{"compound": "RuSe2", "space_group": "Pa-3", "method": "r²SCAN", "specific heat capacity at constant volume cV (T = 298 K) [kJ/(kg K)]": 0.265}
{"compound": "AlZn2SbSO5", "space_group": "#1", "system": "using the ScZn2SbSO5 cell parameters", "method": "r²SCAN", "lowest optical-branch frequency at the BZ center (negative for an imaginary mode) [cm⁻¹]": 52.98}
{"compound": "AgCuHgGeTe4", "space_group": "#82", "method": "PET-OMat-S (machine-learned potential)", "lowest optical-branch frequency at the BZ center (negative for an imaginary mode) [cm⁻¹]": 29.78}
{"compound": "Mg5Ag6Au", "space_group": "#71", "method": "r²SCAN", "average volume of magnesium atoms by Bader partitioning [Å³]": 6.2, "average volume of silver atoms by Bader partitioning [Å³]": 26.3, "average volume of gold atoms by Bader partitioning [Å³]": 23.9}
{"compound": "vacancy-ordered double perovskite cesium tellurium iodide", "method": "r²SCAN", "formation energy [eV/atom]": -1.0}
{"compound": "Na6(PO4)2·H2O", "space_group": "#15", "method": "r²SCAN", "electron Fröhlich coupling constant": 3.69, "electron polaron binding energy [meV]": 196, "polaron-renormalized electron effective mass [m₀]": 1.1, "average ħω_LO [meV]": 50}
{"compound": "CaAg2NiF6", "space_group": "#59", "method": "r²SCAN+U shifted to the HSE06 gap", "n∞": 1.59, "high-frequency dielectric constant": 2.53, "n(589 nm)": 1.61, "Δn (long-wavelength limit)": 0.007, "589 nm birefringence": 0.009, "Abbe number Vd": 46}
{"compound": "Tl4Au6Se5", "space_group": "P-62c", "method": "r²SCAN", "calculated energy band gap [eV]": 1.3}
{"compound": "Ga2AlTe3", "space_group": "#12", "method": "r²SCAN+rVV10", "band-gap shift per unit pressure [meV/GPa]": -96.7, "calculated band gap volume deformation potential [eV]": 1.84, "calculated change in the smallest direct energy gap per unit volumetric strain [eV]": 1.44, "modulus of hydrostatic compression [GPa]": 19.0}
{"compound": "RbTcO3", "space_group": "P-1", "method": "HSE", "largest sphere-integrated Tc moment magnitude [μB]": 0.46, "largest sphere-integrated O moment magnitude [μB]": 0.13}
{"compound": "Ti7Si4N13", "space_group": "#166", "method": "GGA-PBEsol", "volumetric mass density [g/cm^3]": 4.39, "energy above the convex hull of competing phases [meV/atom]": 57, "DOS at EF [per eV per atom]": 0.24}
{"compound": "EuCo2Ga3", "space_group": "#63", "method": "r²SCAN", "ε′(633 nm)": 3.8, "ε2 at 633 nm": 20}